Computed values

MoO<sub>6</sub>Re (P4mm)
functional: GGA-PBE
unit-cell volume (Z = 1): 110.0 Å³